Simulation summary

According to r²SCAN, Au2SbP2 [No. 12] has an onset of interband transitions of 0.32 eV, a solar-weighted absorptance of an optically thick sample of 49 %, a daylight transmission at 10 nm thickness of 23 %, a hyperbolic bandwidth of 0.00 eV and a mean imaginary part of the interband dielectric function from 800 to 2500 nm of 21.